Calculated properties

Formula & Symmetry & System & Functional & Largest eigenvalue of the κ_l tensor at room temperature (Peierls–Boltzmann equation, DFT-PBEsol) [W/m·K] & Lowest directional κ_L at room temperature from the PBEsol phonon Boltzmann transport equation [W/m·K] & Lattice thermal conductivity anisotropy κ_max/κ_min at room temperature (PBEsol, BTE) & PBEsol-BTE mean phonon thermal conductivity at room temperature neglecting phonon-isotope scattering [W/m·K] & Mean frequency-normalised phonon line width from PBEsol at room temperature [%] & Relative contribution of phonon coherences to the lattice thermal conductivity at room temperature (BTE, PBEsol) [%] \\
\hline
La2CeO5 & R-3m, No. 166 & temperature: 300 & PBEsol & 4.74 & 3.63 & 1.30 & 4.37 & 3.1 & 9 \\